orthorhombic Sc2ZrNi4Si4 (Immm, #71); DFT-r2SCAN; ε′(633 nm): 5.0; imaginary permittivity ε″ at 633 nm: 20
monoclinic LaP5 (P21/m, #11), at 600 K; DFT-r2SCAN; lattice thermal conductivity along the a axis within a single 100 nm grain: 1.2 W/m·K; b-axis lattice thermal conductivity of a single 100 nm grain: 1.6 W/m·K; phonon thermal conductivity in the c direction inside one 100 nm grain: 0.74 W/m·K
Ba3SrCa2Te6 (C2/m); r2SCAN+rVV10; mean atomic volume: 38.2 Å³/atom
orthorhombic PbBrCl (Pnma, #62), mobile holes (h⁺); r2SCAN + SOC; peak relaxation-time-normalized power factor at 300 K: 16 ×10¹⁰ W/(m K² s); peak relaxation-time-normalized power factor at 600 K: 25 ×10¹⁰ W/(m K² s); peak relaxation-time-normalized power factor at 900 K: 26 ×10¹⁰ W/(m K² s)
hexagonal KLiSe (P-6m2, #187); TASK (remark: doubtful); hole effective mass mh* harmonically averaged over directions: 1.104 m_0
orthorhombic Sc2MgPd5 (Pbam, #55); DFT-r2SCAN; reflectance at 450 nm: 57 %; reflectance at 550 nm: 59 %; reflectance at 633 nm: 57 %; reflectance at 650 nm: 57 %
FePd8Au2 (C2/m); DFT-r2SCAN; second-order elastic constant C11: 260 GPa; second-order elastic constant C12: 160 GPa; second-order elastic constant C13: 116 GPa; second-order elastic constant C22: 213 GPa; second-order elastic constant C23: 161 GPa; second-order elastic constant C33: 258 GPa
K2Na2MgZn3P4 (Fmm2), +3% uniaxial strain along [100]; DFT-HSE06; longest center-to-vertex distance in the P coordination polyhedron: 2.600 Å; average Poisson strain: -1.023 %